Simulation summary

1. vanadium iron silicide VFe6Si5 (space group Immm): DFT-r2SCAN shear modulus of elasticity 153 GPa, Young's modulus (Y) 380 GPa, Poisson's ratio ν 0.24, crystallographic density D_x 6.97 g/cm3, B 246 GPa, universal anisotropy index A^U 0.02
2. V2WRu (space group Fm-3m): DFT-r2SCAN ħω_p (intraband, unscreened) 3.59 eV, lowest bulk plasmon energy 11.64 eV, percentage of solar radiation absorbed by an opaque slab 32 %, VLT (10 nm film) 11 %, average interband dielectric loss factor ε″ over the 800–2500 nm band 96
3. CdFr2Br2Cl2 (space group I4/mmm): r2SCAN with spin–orbit coupling valence-band spin splitting 0.00 meV, k-linear spin-splitting coefficient of the valence band 0.00 eV Å, energy separation of the spin-split conduction bands 0.00 meV, coefficient α of the linear-in-k spin splitting in the conduction band 0.00 eV Å
4. AgTa0.75Sb0.25O3/KTaO3 heterojunction, strained to YInO3 (001): a dielectric-dependent hybrid with spin–orbit coupling (remark: this method failed a lab check: barrier for electrons) conduction band step from AgTa0.75Sb0.25O3 to KTaO3 -0.127 eV
5. europium magnesium hydride Eu2MgH6 (space group P-3m1): DFT-r2SCAN total magnetic moment per atom 1.6 μB/atom
6. Pt(111) on LaGaO3(120) (orthorhombic perovskite structure): r2SCAN+rVV10 equilibrium interface separation d_eq 1.90 angstrom
7. Zn4CsSb3O12 (space group R3): DFT-r2SCAN V_zz at the Cs nucleus 4.61 ×10²¹ V/m², asymmetry parameter of the electric field gradient at Cs 0.00, Cs NQCC (absolute value) 0.383 MHz, highest nuclear quadrupole resonance frequency of cesium 0.082 MHz, V_zz at the Sb nucleus -4.90 ×10²¹ V/m², asymmetry parameter of the electric field gradient at Sb 0.83
8. Cmc21 WP2(021) on Pbca PdS2(001): r2SCAN+rVV10 with HSE06 band edges (remark: this method failed a lab check: a barrier's change between two metals on one substrate) φ_Bn 0.456 eV, φ_Bp 0.449 eV